DFT results

Formula & Symmetry & Case & observed & Functional & Remark & Result \\
\hline
cubic Sc2O3 & - & Mg_Sc-Mg_Sc & - & HSE06 & the host may rearrange around Mg_Sc–Mg_Sc(+1) & net spin moment (charge +1) 1 μB \\
AgAlO2 & P63/mmc, No. 194 & - & - & DD-r2SCANH & - & theoretical smallest direct gap 4.566 eV; median energy of the optical transitions 7.186 eV \\
KZnAlF6 & Pnma, No. 62 & - & - & r²SCAN & - & volume 12.8 Å³/atom \\
LiAgZrSe3 & P21/m, No. 11 & - & - & r²SCAN & - & field gradient Vzz (Zr) 4.92 ×10²¹ V/m²; field gradient's asymmetry (Zr) 0.35; quadrupole coupling size (Zr) 20.9 MHz; highest NQR line (Zr) 6.14 MHz \\
VCoSi & Pnma, No. 62 & (101) face, top layer VSi, then V, from the bulk band edges & - & r²SCAN & - & surface electron affinity 4.18 eV \\
C13H16N2O5 & P-1, No. 2 & - & - & r2SCAN+rVV10 & - & energy above hull 261 meV/atom; cohesive energy 4.75 eV/atom; density 1.49 g/cm³ \\
Mg6Co16Si7 & Fm-3m, No. 225 & - & - & r²SCAN & - & field gradient Vzz (Mg) 0.75 ×10²¹ V/m²; field gradient's asymmetry (Mg) 0.00; quadrupole coupling size (Mg) 3.59 MHz; highest NQR line (Mg) 1.08 MHz \\
Cd3O2S & Cc, No. 9 & Vac_Cd center, 4a (0.06, 0.23, 0.51), allowed μi giving the lowest defect ΔHf & - & r2SCAN with HSE06 band edges & further charges may be stable & formation energy with Fermi level at valence band top (charge +4) -1.78 eV; formation energy with Fermi level at valence band top (charge +3) -0.84 eV; formation energy with Fermi level at valence band top (charge +2) 0.18 eV; formation energy with Fermi level at valence band top (charge +1) 1.27 eV; formation energy with Fermi level at valence band top (charge 0) 2.40 eV \\
Rb2Pb2BiSb & P3m1, No. 156 & - & - & r2SCAN+rVV10 shifted to the HSE06 gap & - & theoretical onset above band gap 0.15 eV; onset of direct absorption at 10 per μm 1.38 eV; direct absorption at 589 nm 34 per μm; efficiency of an ideal solar cell 0.5 μm thick by direct absorption 14.7 % \\
MgSeO4 & Cmcm, No. 63 & Cr_Mg center & - & r2SCAN with HSE06 band edges & further charges may be stable & unpaired electrons (charge +2) 2; unpaired electrons (charge +1) 3; unpaired electrons (charge -2) 0.00; unpaired electrons (charge -4) 0.00 \\
C6N4 & P-43m, No. 215 & - & - & r2SCAN+D3(BJ) & doubtful: two programs disagree under rVV10 & energy relative to the P21/c structure -275.0 meV/atom \\
RbAlP2Se7 & C2, No. 5 & - & - & r2SCAN+rVV10 & - & field gradient Vzz (Rb) 3.53 ×10²¹ V/m²; field gradient's asymmetry (Rb) 0.61; quadrupole coupling size (Rb) 11.4 MHz; highest NQR line (Rb) 6.04 MHz; field gradient Vzz (Al) -0.65 ×10²¹ V/m²; field gradient's asymmetry (Al) 0.38 \\
Hf2MoAl & P4/mmm, No. 123 & - & - & r²SCAN & - & resistivity times mean free path along worst axis 18.4 ×10⁻¹⁶ Ω m² \\
ScPSe & Pnma, No. 62 & - & - & r²SCAN & - & volume 18.4 Å³/atom \\
Ca3Pd8Bi & R3m, No. 160 & - & - & r²SCAN & - & resistivity times mean free path along worst axis 26.3 ×10⁻¹⁶ Ω m² \\
La4SiGeBr4 & P2/m & +3.6% shear strain between [100] and [010] & - & LDA (VWN) & - & theoretical band gap 0.23 eV \\
two-layer pseudowollastonite (CaSiO3) & C2/c, No. 15 & - & - & r²SCAN & - & strongest infrared line 1062 cm-1; strongest infrared line's intensity 737 km/mol; total infrared intensity 3221 km/mol; highest polar longitudinal frequency 1171 cm-1 \\
AgCuZn2 & I-4m2, No. 119 & - & - & PBEsol & doubtful & Drude plasma energy (along c) 6.785 eV \\
Mg4CdSe5 & P3m1, No. 156 & (10-10) face & - & r2SCAN+rVV10 & - & surface energy 0.56 J/m2 \\
In2SeS & P3m1, No. 156 & hole carriers & - & r2SCAN + spin-orbit coupling & The undoped crystal's own electrons and holes change the coefficient by 10 μV/K or more up to 10¹⁸ per cm³ at 900 K, and the second set's often at heavier doping and lower temperature too. Those values hang on the gap, and on giving electrons and holes the same relaxation time. r2SCAN usually makes a gap too narrow. HSE06 gives these bands a gap of 1.04 eV & Seebeck coefficient at 300 K (doping 1e+18 per cm³) 494 μV/K; Seebeck coefficient at 300 K (doping 1e+19 per cm³) 300 μV/K; Seebeck coefficient at 300 K (doping 1e+20 per cm³) 128 μV/K; Seebeck coefficient at 300 K (doping 1e+21 per cm³) 34 μV/K \\
Cd6S2SeTe3 & Cm & +2% biaxial strain in the (001) plane, other dimensions held & - & mTASK & - & hole mass (harmonic mean over directions) 0.362 m_e \\
Ba3ScZn4 & P4/mmm, No. 123 & - & - & r²SCAN & - & field gradient Vzz (Sc) 3.65 ×10²¹ V/m²; field gradient's asymmetry (Sc) 0.00; quadrupole coupling size (Sc) 19.4 MHz; highest NQR line (Sc) 4.16 MHz \\
SrMnO3 (100)/BaSrTi2O6 (110) [perovskite (100)] interface & - & - & - & r2SCAN+rVV10 & - & work of separation 3.08 J/m²; shortest distance across 1.88 Å; interface dipole 3.68 eV \\
BaCu2Al & R-3m, No. 166 & [0001] axis strained uniaxially by +0.75% & - & LDA & - & lowest optical phonon at the zone centre (negative if imaginary) 60.77 cm⁻¹ \\
Ba2Pt4CuZn3 & P-4m2, No. 115 & - & - & r²SCAN & - & nearest neighbours (Pt–Zn) 2.56 Å; nearest neighbours (Pt–Cu) 2.59 Å; nearest neighbours (Ba–Pt) 3.33 Å \\
BaAgTe2 & P4/nmm & - & - & r2SCAN+rVV10 & - & density 6.67 g/cm³ \\
rhombohedral Ca3SiO5 & - & - & - & r²SCAN & - & electron Frohlich coupling 2.32; electron polaron binding 156 meV; electron polaron mass 0.77 m_e; hole Frohlich coupling 7.19; mean longitudinal polar phonon 65 meV \\
SnGeO4 & C2/m, No. 12 & (001) face, 22.3 Å slab & - & PBEsol & - & surface electron affinity 6.04 eV \\
Sc3Ir2Ga & P4/mmm & - & - & r²SCAN & - & elastic constant (C11) 161 GPa; elastic constant (C12) 144 GPa; elastic constant (C13) 109 GPa; elastic constant (C33) 164 GPa; elastic constant (C44) 86.0 GPa; elastic constant (C66) 81.4 GPa \\
BiZnO3 & R3 & - & - & r²SCAN & - & shear modulus 34.3 GPa; Young's modulus 94.7 GPa; Poisson ratio 0.38; density 8.44 g/cm³; hydrostatic bulk modulus 129 GPa; universal anisotropy index 2.8 \\
(NF3)(CF4) & Pc, No. 7 & - & - & HSE06 & - & theoretical band gap 9.26 eV \\
CsCl-type CsBr & Pm-3m, No. 221 & - & a = 4.287 Å (CsCl type, 288 K) & HSE06+D3 & - & lattice constant a 4.233 Å \\